crystalline MoZn on amorphous Al2O3 with 2 O/nm² between them by r2SCAN with HSE06 band edges (remark: a learned potential made the glass; doubtful) -> Schottky barrier Φp 4.031 eV